Holes in BeSnN2 (space group Pna21) was studied in HSE06 with spin–orbit coupling, where its max. power factor/τ (Seebeck magnitude ≥ 100 μV/K, T = 300 K) equals 7.0 ×10¹⁰ W/(m K² s).
N-type carriers in matlockite-type TbOCl was studied in HSE06, where its max. power factor/τ (Seebeck magnitude ≥ 100 μV/K, T = 300 K) equals 3.0 ×10¹⁰ W/(m K² s).
Holes in Rb3PdH5 (space group P4/mbm) was studied in r2SCAN with spin–orbit coupling, where its (PF/τ)_max (300 K) equals 4.0 ×10¹⁰ W/(m K² s), its (PF/τ)_max (600 K) equals 10 ×10¹⁰ W/(m K² s) and its (PF/τ)_max (900 K) equals 15 ×10¹⁰ W/(m K² s).
Within HSE06 with spin–orbit coupling, p-type conduction in Zn₂OSe (space group I4̄2d) is found to have a (PF/τ)_max (300 K) of 18 ×10¹⁰ W/(m K² s), a (PF/τ)_max (600 K) of 37 ×10¹⁰ W/(m K² s) and a (PF/τ)_max (900 K) of 48 ×10¹⁰ W/(m K² s).
Within r2SCAN with spin–orbit coupling, n-type carriers in AgAuTeSe₃ (space group P2₁/m) (remark: The undoped crystal's own electrons and holes change the coefficient by 10 μV/K or more up to 10¹⁹ per cm³ at 300 K, up to 10²⁰ at 600 K and up to 10²⁰ at 900 K, and the second set's often at heavier doping and lower temperature too. Those values, of which some even have their sign reversed, hang on the overlap, and on giving electrons and holes the same relaxation time. r2SCAN can close a real gap. HSE06 gives these bands a gap of 0.28 eV) is found to have a max. power factor/τ (Seebeck magnitude ≥ 100 μV/K, T = 600 K) of 24 ×10¹⁰ W/(m K² s).
Holes in InS (space group R3m) was studied in r2SCAN with spin–orbit coupling, where its (PF/τ)_max (300 K) equals 6.6 ×10¹⁰ W/(m K² s), its (PF/τ)_max (600 K) equals 16 ×10¹⁰ W/(m K² s) and its (PF/τ)_max (900 K) equals 26 ×10¹⁰ W/(m K² s).
Within r2SCAN with spin–orbit coupling, n-type carriers in Ca₂ZnF₆ (space group P2₁/c) is found to have a (PF/τ)_max (300 K) of 3.2 ×10¹⁰ W/(m K² s), a (PF/τ)_max (600 K) of 8.9 ×10¹⁰ W/(m K² s) and a (PF/τ)_max (900 K) of 16 ×10¹⁰ W/(m K² s).
N-type carriers in InAlO₃ (space group R3̄) was studied in HSE06 with spin–orbit coupling, where its (PF/τ)_max (300 K) equals 2.3 ×10¹⁰ W/(m K² s), its (PF/τ)_max (600 K) equals 6.3 ×10¹⁰ W/(m K² s) and its (PF/τ)_max (900 K) equals 11 ×10¹⁰ W/(m K² s).
P-type conduction in Na₂ZnGeO₄ (space group Pc) was studied in HSE06 with spin–orbit coupling (remark: The holes are so heavy that they may hop rather than move in bands, which the calculation assumes), where its (PF/τ)_max (300 K) equals 11 ×10¹⁰ W/(m K² s), its (PF/τ)_max (600 K) equals 12 ×10¹⁰ W/(m K² s) and its (PF/τ)_max (900 K) equals 12 ×10¹⁰ W/(m K² s).
Within r2SCAN with spin–orbit coupling, p-type conduction in Ti₃Pd₄Sb₄ (space group I4̄2m) (remark: The undoped crystal's own electrons and holes change the coefficient by 10 μV/K or more up to 10¹⁸ per cm³ at 600 K and up to 10¹⁹ at 900 K, and the second set's often at heavier doping and lower temperature too. Those values hang on the gap, and on giving electrons and holes the same relaxation time) is found to have a (PF/τ)_max (300 K) of 20 ×10¹⁰ W/(m K² s), a (PF/τ)_max (600 K) of 43 ×10¹⁰ W/(m K² s) and a (PF/τ)_max (900 K) of 57 ×10¹⁰ W/(m K² s).
Within r2SCAN with spin–orbit coupling, holes in SrGe3S4 (space group Pm) (remark: The undoped crystal's own electrons and holes change the coefficient by 10 μV/K or more up to 10¹⁸ per cm³ at 900 K, and the second set's often at heavier doping and lower temperature too. Those values hang on the gap, and on giving electrons and holes the same relaxation time. r2SCAN usually makes a gap too narrow. HSE06 gives these bands a gap of 1.19 eV) is found to have a (PF/τ)_max (300 K) of 8.0 ×10¹⁰ W/(m K² s), a (PF/τ)_max (600 K) of 18 ×10¹⁰ W/(m K² s) and a (PF/τ)_max (900 K) of 30 ×10¹⁰ W/(m K² s).
Within HSE06 with spin–orbit coupling, p-type conduction in Ge₅SeS₄ (space group C2/m) is found to have a max. power factor/τ (Seebeck magnitude ≥ 100 μV/K, T = 300 K) of 3.6 ×10¹⁰ W/(m K² s), a max. power factor/τ (Seebeck magnitude ≥ 100 μV/K, T = 600 K) of 12 ×10¹⁰ W/(m K² s) and a max. power factor/τ (Seebeck magnitude ≥ 100 μV/K, T = 900 K) of 34 ×10¹⁰ W/(m K² s).
Within r2SCAN with spin–orbit coupling, p-type conduction in Mg₃ZnO₄ (space group Pm3̄m) is found to have a (PF/τ)_max (300 K) of 37 ×10¹⁰ W/(m K² s), a (PF/τ)_max (600 K) of 67 ×10¹⁰ W/(m K² s) and a (PF/τ)_max (900 K) of 93 ×10¹⁰ W/(m K² s).
Within HSE06 with spin–orbit coupling, holes in Sb2F7 (space group P21/m) is found to have a (PF/τ)_max (300 K) of 6.1 ×10¹⁰ W/(m K² s), a (PF/τ)_max (600 K) of 12 ×10¹⁰ W/(m K² s) and a (PF/τ)_max (900 K) of 17 ×10¹⁰ W/(m K² s).
N-type carriers in Cs₃AlGe₂O₇ (space group C2/c) was studied in HSE06 with spin–orbit coupling, where its (PF/τ)_max (300 K) equals 2.6 ×10¹⁰ W/(m K² s), its (PF/τ)_max (600 K) equals 7.3 ×10¹⁰ W/(m K² s) and its (PF/τ)_max (900 K) equals 13 ×10¹⁰ W/(m K² s).
Holes in SnTa3S6 (space group P63/mcm) was studied in r2SCAN with spin–orbit coupling (remark: The undoped crystal's own electrons and holes change the coefficient by 10 μV/K or more up to 10²¹ per cm³ at 300 K, up to 10²¹ at 600 K and up to 10²¹ at 900 K, and the second set's often at heavier doping and lower temperature too. Those values hang on the overlap, and on giving electrons and holes the same relaxation time. r2SCAN can close a real gap. HSE06 gives these bands no gap), where its (PF/τ)_max (300 K) equals 1.5 ×10¹⁰ W/(m K² s), its (PF/τ)_max (600 K) equals 5.4 ×10¹⁰ W/(m K² s) and its (PF/τ)_max (900 K) equals 11 ×10¹⁰ W/(m K² s).
Within r2SCAN with spin–orbit coupling, p-type conduction in Al₂Si₄O₁₀(O₂) (space group P1̄) (remark: The holes are so heavy that they may hop rather than move in bands, which the calculation assumes) is found to have a (PF/τ)_max (300 K) of 0.31 ×10¹⁰ W/(m K² s), a (PF/τ)_max (600 K) of 0.16 ×10¹⁰ W/(m K² s) and a (PF/τ)_max (900 K) of 0.11 ×10¹⁰ W/(m K² s).
N-type carriers in PtS (space group P4₂/mmc) was studied in r2SCAN with spin–orbit coupling (remark: The undoped crystal's own electrons and holes change the coefficient by 10 μV/K or more up to 10¹⁸ per cm³ at 600 K and up to 10¹⁹ at 900 K, and the second set's often at heavier doping and lower temperature too. Those values hang on the gap, and on giving electrons and holes the same relaxation time. r2SCAN usually makes a gap too narrow. HSE06 gives these bands a gap of 1.48 eV), where its (PF/τ)_max (300 K) equals 16 ×10¹⁰ W/(m K² s), its (PF/τ)_max (600 K) equals 44 ×10¹⁰ W/(m K² s) and its (PF/τ)_max (900 K) equals 77 ×10¹⁰ W/(m K² s).
N-type carriers in Ca₃V₂O₈ (space group C2/m) was studied in HSE06 with spin–orbit coupling, where its (PF/τ)_max (300 K) equals 12 ×10¹⁰ W/(m K² s), its (PF/τ)_max (600 K) equals 20 ×10¹⁰ W/(m K² s) and its (PF/τ)_max (900 K) equals 22 ×10¹⁰ W/(m K² s).
Within r2SCAN with spin–orbit coupling, p-type conduction in orthorhombic CuS (remark: The undoped crystal's own electrons and holes change the coefficient by 10 μV/K or more up to 10²¹ per cm³ at 300 K, up to 10²¹ at 600 K and up to 10²¹ at 900 K, and the second set's often at heavier doping and lower temperature too. Those values hang on the overlap, and on giving electrons and holes the same relaxation time. r2SCAN can close a real gap. HSE06 gives these bands no gap) is found to have a (PF/τ)_max (300 K) of 1.5 ×10¹⁰ W/(m K² s), a (PF/τ)_max (600 K) of 6.0 ×10¹⁰ W/(m K² s) and a (PF/τ)_max (900 K) of 13 ×10¹⁰ W/(m K² s).
Within r2SCAN with spin–orbit coupling, p-type conduction in Na₃BS₃ (space group C2/c) is found to have a (PF/τ)_max (300 K) of 23 ×10¹⁰ W/(m K² s), a (PF/τ)_max (600 K) of 37 ×10¹⁰ W/(m K² s) and a (PF/τ)_max (900 K) of 39 ×10¹⁰ W/(m K² s).
Within r2SCAN with spin–orbit coupling, holes in K2Zn(NH2)4 (space group P-1) is found to have a (PF/τ)_max (300 K) of 8.9 ×10¹⁰ W/(m K² s), a (PF/τ)_max (600 K) of 13 ×10¹⁰ W/(m K² s) and a (PF/τ)_max (900 K) of 13 ×10¹⁰ W/(m K² s).
Within HSE06 with spin–orbit coupling, n-type carriers in parkerite-type Pd₃Bi₂Se₂ is found to have a (PF/τ)_max (300 K) of 0.41 ×10¹⁰ W/(m K² s), a (PF/τ)_max (600 K) of 1.1 ×10¹⁰ W/(m K² s) and a (PF/τ)_max (900 K) of 1.7 ×10¹⁰ W/(m K² s).
Within HSE06 with spin–orbit coupling, holes in Mg2CdO3 (space group P-3m1) is found to have a (PF/τ)_max (300 K) of 65 ×10¹⁰ W/(m K² s), a (PF/τ)_max (600 K) of 100 ×10¹⁰ W/(m K² s) and a (PF/τ)_max (900 K) of 120 ×10¹⁰ W/(m K² s).